First-principles data

Compound, Symmetry, System, Method, Remark, Result
Be4PoTe3, #121, -, HSE06+D3, -, cell volume per atom 21.8 Å3/atom
BaAgSb, -, "(100) film, about 7 Å thick (on the ordered crystal's own axes), with Au for the outermost Ag", PBEsol, -, calculated bandgap energy 0.00 eV
CsI3Pb, #140, -, PET-OMat-S (machine-learned potential), without LO-TO splitting, top zone-centre optical mode 108 cm^-1
VMnGa, I4mm, -0.75% uniaxial strain along [001], r2SCAN, -, cell volume per atom 12.5 Å3/atom